[r²SCAN] tetragonal Ga3NiYSr (I-4m2): unit-cell volume = 526.1 Å³, number of atoms in the cell = 24
[EAM (force field)] trigonal Al3AgNi2 (P3m1) (remark: doubtful: it relaxed to a cell whose proportions differ from the given one's by over 8%): unit cell volume (Z = 1) = 90.13 Å³, volume per atom = 15.02 Å³
[r2SCAN+U] tetragonal Fe2FrF6 (I41/amd): conventional cell volume (Z = 4) = 586.4 Å³
[r²SCAN] TaC (P63/mmc): cell volume = 52.12 Å³, number of formula units Z = 2, volume per atom = 13.03 Å³
[rigid-ion Morse (force field)] hexagonal ZnMgO2 (P-6m2): conventional cell volume = 44.06 Å³, number of formula units Z = 1
[GFN1-xTB (tight binding)] trigonal SnGe9Si2 (P3m1): unit cell volume (Z = 1) = 293.9 Å³, volume per atom = 24.49 Å³
[r2SCAN+D4] tetragonal C6N4Se2Cl2 (P42/m): unit cell volume (28 atoms) = 494.2 Å³
[PBEsol] tetragonal CuTi2ZrO (I4/mcm): unit-cell volume (20 atoms) = 277.5 Å³
[SevenNet-l3i5 (machine-learned potential)] Mg5Zn2O7 (R-3m): volume of the conventional unit cell (hexagonal axes) = 411.7 Å³, number of atoms in the cell = 42, volume per atom = 9.801 Å³
[MACE-MPA-0 (machine-learned potential)] wurtzite GaP (P63mc): cell volume V = 83.97 Å³, number of atoms in the cell = 4
[r²SCAN] orthorhombic Au5La2Ge3 (Ibam): cell volume (Z = 4) = 851.2 Å³, volume per atom = 21.28 Å³
[PET-OMat-S (machine-learned potential)] Mo5Ag3 (C2/m): volume of the conventional unit cell (Z = 2) = 262.5 Å³
[r²SCAN] HfCo5 (F-43m): unit cell volume = 299.6 Å³, number of formula units Z = 4
[r²SCAN] orthorhombic Sc4CaSrO8 (Amm2): unit cell volume = 344.5 Å³, number of atoms in the cell = 28
[MACE-MPA-0 (machine-learned potential)] tetragonal Bi2O2Te (I4/mmm): unit cell volume (Z = 2) = 205.7 Å³, volume per atom = 20.57 Å³
[r2SCAN+rVV10] cubic NiCo6FeTh8Sb8 (F-43m): unit cell volume = 2182 Å³, number of atoms in the cell = 96, volume per atom = 22.73 Å³
[GFN1-xTB (tight binding)] hexagonal Ru7Ta (P-6m2): volume of the conventional unit cell = 115.6 Å³, number of atoms in the cell = 8
[r²SCAN] Ag2InBS4 (I-4): unit-cell volume = 323.6 Å³, number of formula units Z = 2
[MACE-MPA-0 (machine-learned potential)] hexagonal SnO2 (P6222): cell volume = 206.6 Å³, number of formula units Z = 3, volume per atom = 22.96 Å³
[r2SCANh] monoclinic Mg2Ge3O8 (C2/m): unit-cell volume = 266.0 Å³, number of atoms in the cell = 26
[PBE+D3(BJ)] B2AsSb (P-4m2): unit cell volume (Z = 1) = 62.68 Å³
[HSE06+D3(BJ)] trigonal V3S4Se2 (P3m1): unit cell volume (Z = 1) = 158.6 Å³
[PBEsol] orthorhombic Sn5C (Fmmm): volume of the conventional unit cell = 1428 Å³, number of formula units Z = 8
[PBE] hexagonal VB2: unit cell volume (Z = 1) = 23.65 Å³
[r2SCAN+rVV10] half-Heusler IrHfSb: unit cell volume (Z = 4) = 247.6 Å³
[r²SCAN] orthorhombic RhTaP (Pnma): unit cell volume (Z = 4) = 168.8 Å³
[r²SCAN] tetragonal AgZr4Mg (P4/mmm): conventional cell volume = 133.8 Å³, number of formula units Z = 1, volume per atom = 22.30 Å³
[LDA] rhombohedral Zr2Mg3 (R-3m): unit cell volume (hexagonal axes) = 327.0 Å³, number of atoms in the cell = 15, volume per atom = 21.80 Å³
[PBE+U] Cs2BaV4O12 (P4/mmm): unit-cell volume = 392.5 Å³, number of atoms in the cell = 19
[r²SCAN] Li2FeTe2 (Ibam): volume of the conventional unit cell = 460.6 Å³, number of formula units Z = 4, volume per atom = 23.03 Å³
[PBEsol] trigonal GaAl6ScP8 (P3m1): conventional cell volume (Z = 1) = 336.0 Å³
[PET-MAD-S 1.6+D3(BJ) (machine-learned potential)] tetragonal CuSrTeF (P4/nmm): cell volume (Z = 2) = 162.3 Å³